Computed values

compound  space group  functional  result
RbSrBr3  R-3  r2SCAN+rVV10  unit cell volume (hexagonal axes, Z = 6) 1217 Å³
BaLa2Ga2As4 (barium lanthanum gallium arsenide)  R-3m  r²SCAN  unit cell volume (hexagonal axes) 763.3 Å³; number of formula units Z 3
Nb2Mo2CN3  P3m1  rev-vdW-DF2  unit cell volume (Z = 1) 84.56 Å³
MgSbTe2Br  C2/m  r²SCAN  unit cell volume 643.6 Å³; number of formula units Z 4
Ru4Al intermetallic  I4/m  PET-OMat-S (machine-learned potential)  unit cell volume (10 atoms) 139.1 Å³
YSc2Al3N6 (yttrium scandium aluminum nitride)  P2/m  PET-MAD-S 1.6 (machine-learned potential)  unit cell volume (Z = 1) 131.1 Å³
WMoC (tungsten molybdenum carbide)  Pnc2  r²SCAN  unit cell volume 149.6 Å³; number of atoms in the cell 12
indium monobismuthide (InBi)  P4/mmm  DFT-LDA  unit cell volume 56.15 Å³; number of formula units Z 1; volume per atom 28.08 Å³
ZrTiSi (zirconium titanium silicide)  Ima2  GGA-PBEsol  unit cell volume 204.8 Å³; number of formula units Z 4; volume per atom 17.07 Å³
Pd2CuSn intermetallic  P4/mmm  r²SCAN  unit cell volume (Z = 2) 123.3 Å³
Ta2S5 (tantalum sulfide)  Cmmm  GGA-PBEsol  unit cell volume 333.6 Å³; number of atoms in the cell 14; volume per atom 23.83 Å³
Ba4Pd3Cu intermetallic  Pmm2  r2SCAN+rVV10  unit cell volume (8 atoms) 241.8 Å³
CuAlCl2Br2  Cm  PBE+D3(BJ)  unit cell volume 278.9 Å³; number of atoms in the cell 12
MgCo4Sn  F-43m  GGA-PBEsol  unit cell volume (Z = 4) 312.0 Å³; volume per atom 13.00 Å³
AuP2 (gold phosphide)  P2_1/c  r²SCAN  unit cell volume (Z = 4) 230.0 Å³
Mg2Cd3O5  R3m  GGA-PBEsol  unit cell volume (hexagonal axes) 434.7 Å³; number of atoms in the cell 30